Simulation summary

PET-OMat-S (machine-learned potential) predicts that Cd$_3$Ga$_8$ (space group Immm, no. 71) has a unit cell volume of 477.9 Å³, a number of atoms in the cell of 22 and a volume per atom of 21.72 Å³.

r2SCAN predicts that Pd$_6$GeBi (space group R$\bar{3}$m, no. 166) has a unit-cell volume (hexagonal axes) of 388.5 Å³, a number of formula units Z of 3 and a volume per atom of 16.19 Å³.

OFR2 gives NaCl-type SnTe a volume of the conventional unit cell (8 atoms) of 250.0 Å³.

r2SCAN gives Y$_3$Si$_2$C$_2$ (space group I4/mmm, no. 139) a unit cell volume of 251.8 Å³ and a number of atoms in the cell of 14.